First-principles data

Calculations on Ho5Pt4 (Pnma) with r2SCAN meta-GGA yield a Ho 5d PDOS per atom integrated over occupied states of 2.0, a band center ε_5d − EF of occupied Ho states of -2.87 eV, a Pt 5d PDOS per atom integrated over occupied states of 9.0 and a band center ε_5d − EF of occupied Pt states of -3.74 eV.

Calculations on Al1 Ba2 O6 Ru1 (Fm-3m) with r2SCAN meta-GGA yield a Ba 5p PDOS per atom integrated over occupied states of 5.9, a band center ε_5p − E_VBM of occupied Ba states of -10.46 eV, an Al 3p PDOS per atom integrated over occupied states of 0.7, a band center ε_3p − E_VBM of occupied Al states of -4.87 eV, a Ru 4d PDOS per atom integrated over occupied states of 5.7 and a band center ε_4d − E_VBM of occupied Ru states of -4.21 eV.

With r2SCAN meta-GGA, we obtain for Ba2CaGa2O6 (I4/mmm) a Ba 5p PDOS per atom integrated over occupied states of 5.8, a band center ε_5p − E_VBM of occupied Ba states of -10.98 eV, a Ga 4s PDOS per atom integrated over occupied states of 0.5, a band center ε_4s − E_VBM of occupied Ga states of -6.02 eV, a Ga 4p PDOS per atom integrated over occupied states of 0.8 and a band center ε_4p − E_VBM of occupied Ga states of -3.62 eV.

With r2SCAN meta-GGA, we obtain for ZnCm6Si2S14 (P3) a Zn 3d PDOS per atom integrated over occupied states of 10, a band center ε_3d − E_VBM of occupied Zn states of -6.12 eV, a Cm 6d electron count per atom (filled states) of 1.8, a Cm 5f electron count per atom (filled states) of 7.1, a center of gravity of occupied Cm 5f states relative to the valence band edge Ev of -2.37 eV and a Si 3p PDOS per atom integrated over occupied states of 2.2.